Computed values

Formula; Space group; Functional; Volume of the conventional unit cell (hexagonal axes) [Å³]; Number of atoms in the cell
rhombohedral NaLuO2; R-3m; DFT (r2SCAN); 157.3; 12